With HSE06 + SOC, we obtain for mobile electrons in tetragonal KNaMoO2F4 in #129 (remark: The electrons are so heavy that they may hop rather than move in bands, which the calculation assumes) a Seebeck coefficient at 900 K (doping 1e+18 per cm³) of -814 μV/K, a Seebeck coefficient at 900 K (doping 1e+19 per cm³) of -616 μV/K, a Seebeck coefficient at 900 K (doping 1e+20 per cm³) of -417 μV/K and a Seebeck coefficient at 900 K (doping 1e+21 per cm³) of -214 μV/K.